DFT results

r²SCAN run on CsYHfO4 [P-1] finished: net magnetic moment μ = 0.00 Bohr magnetons per atom
r²SCAN run on Ti2MnAl [F-43m] finished: net magnetic moment μ = 0.00 Bohr magnetons per atom
GGA-PBE run on Ni₂FePt [Pmmm] (remark: not the ground state) finished: net magnetic moment μ = 0.00 Bohr magnetons per atom
GGA-PBE run on GaPO₄ (gallium phosphate) [I4₁/amd] finished: net magnetic moment μ = 0.00 Bohr magnetons per atom
GGA-PBE run on Ir₄EuSi₃ [P4/mmm] finished: net magnetic moment μ = 0.00 Bohr magnetons per atom
r²SCAN run on EuIrZn2 [Cmcm] finished: net magnetic moment μ = 0.00 Bohr magnetons per atom
GGA-PBE run on Co₄Cr₃N₂ [P6₃/mmc] finished: net magnetic moment μ = 0.57 Bohr magnetons per atom
r²SCAN run on IrEu₂H₅ [I4mm] finished: net magnetic moment μ = 1.75 Bohr magnetons per atom
r²SCAN run on Os₃V₂Si [P-3m1] finished: net magnetic moment μ = 0.00 Bohr magnetons per atom
r²SCAN run on Nb₂HfMgN₄ [P-3m1] finished: net magnetic moment μ = 0.00 Bohr magnetons per atom
r²SCAN run on corundum-type Ti2O3 [R-3c] finished: net magnetic moment μ = 0.00 Bohr magnetons per atom
GGA-PBE run on MgCeF₆ [Fm-3m] finished: net magnetic moment μ = 0.00 Bohr magnetons per atom